With r2SCAN+U+rVV10, we obtain for Br₆CoCs₂Pb (C2/m) an effective hole mass along the ab-plane normal of 1.7 m_e, a hole effective mass along [010] of 2.9 m_e and a hole effective mass along a of 3.1 m_e. With r2SCAN+rVV10, we obtain for RbS₂Sm (R3̄m) a rubidium phonon band centre of 84 cm⁻¹, a samarium phonon band centre of 109 cm⁻¹ and a sulfur phonon band centre of 214 cm⁻¹. Calculations on CaMgO₆Pu (P3̄1c) with r2SCAN shifted to the HSE06 gap + spin-orbit coupling yield a refractive index at 589 nm (E ⊥ c) of 2.95 and a refractive index at 589 nm for light polarized along c of 2.75. With PBEsol, we obtain for RbKZrF6 (P312) a CBM effective mass of 0.70 m_e. With r2SCAN, we obtain for CaGa₄Mg₃ (P4/mmm) an E_form of -0.23 eV atom⁻¹. Calculations on the (101) surface plane of α-Si₃Ta₅ (I4/mcm) (Si-terminated, with Ta beneath and, on the other side, Ta-terminated, with Si beneath) with r2SCAN yield a mean specific surface energy of 2.78 J/m2 and a directionally averaged mean tensile surface stress f of 2.7 N/m. Calculations on LuO₈ScTa₂ (P2) with PBEsol yield a static k value of 21.8. Calculations on an oxygen vacancy defect (Vac_O) in cation-ordered rock-salt Li₃NbO₄ (at (x, y, z) = (0.12, 0.12, 0.64), Wyckoff 24g) with HSE06 (remark: further charges may be stable) yield a PL FWHM (300 K, hole capture, initial charge +1) of 0.74 eV. Calculations on C12H8CuN4O2 (P21) with r2SCAN+rVV10 yield a V/N of 10.5 Å3/atom. With r2SCAN+rVV10, we obtain for C₂₈H₃₀N₄O₁₄S₂ (P1̄) a ΔE(VB1–VB2) of 0.13 eV. With HSE06, we obtain for CuGaMgRh (F4̄3m) a calculated bandgap of 0.00 eV. With r2SCAN+rVV10 with HSE06 band edges, we obtain for P63/mmc Nd(0001) on Pna21 BeSiN2(100) (remark: this method failed a lab check: a barrier's change between two metals on one substrate; 4f levels left out) a Schottky barrier Φn of 2.96 eV and a Schottky barrier Φp of 3.54 eV. With r2SCAN with HSE06 band edges, we obtain for Se vacancy in Ta2Pd3Se8 (Pbam) (site 4h at 0.07 0.38 0.5) (remark: further charges may be stable) a N_unpaired (q = +1) of 1 and a N_unpaired (q = 0) of 0.00. Calculations on Mn23C6 (Fm-3m) (at 1.5 GPa) with r2SCAN (remark: doubtful) yield a DOS near EF (about ±0.4 eV) of 0.704 states/eV per atom, a degree of spin polarisation around EF of 6.07 % and a largest local magnetic moment (spin contribution) of 3.447 Bohr magnetons. With r2SCAN, we obtain for CoRh₅W₂ (Amm2) an elastic stiffness constant C44 of 142 GPa, an elastic stiffness constant C55 of 120 GPa and an elastic stiffness constant C66 of 125 GPa. Calculations on FeIr₅ (P2/m) with r2SCAN yield a size of the spin moment per iron atom with spin-orbit interaction included of 3.22 Bohr magnetons. Calculations on Zr2NiGa2 (C2/m) with r2SCAN yield a net spin moment of 0.10 Bohr magnetons per atom. With HSE06 + spin-orbit coupling, we obtain for conduction-band electrons in N₂O₃Ti₃ (Cm) a thermopower S with 1e+18 carriers/cm³ at 300 K of -560 uV/K, a thermopower S with 1e+19 carriers/cm³ at 300 K of -363 uV/K, a thermopower S with 1e+20 carriers/cm³ at 300 K of -179 uV/K and a thermopower S with 1e+21 carriers/cm³ at 300 K of -48 uV/K. With r2SCAN+rVV10 with HSE06 band edges, we obtain for a selenium vacancy defect (Vac_Se) in CaSeSrTe (R3m) (remark: further charges may be stable) a 300 K emission peak width (FWHM) for capture of a CBM electron by the +2 charge state of 0.36 eV. Calculations on pyrochlore Eu₂O₇Ti₂ with r2SCAN yield a magnetization of 1.05 T. Calculations on a platinum vacancy defect (Vac_Pt) in CdGeO₅Pt (C2/c) (atomic chemical potentials pinned by the products of host decomposition) with r2SCAN with HSE06 band edges (remark: further charges may be stable) yield a ΔHf (EF = E_VBM + Eg/2) of 2.64 eV. Calculations on the 193Ir Mössbauer spectrum of Ir₂Mg₂Si (C2/c) with r2SCAN yield a chemical isomer shift of Ir relative to iridium metal of 1.20 mm/s. Calculations on As₂PtSr₃ (R3̄c) with HSE06 yield an energy above the convex hull of competing phases of -52 meV/atom. With r2SCAN, we obtain for AuCoPd₂ (P4/mmm) a V/N of 14.7 Å3/atom.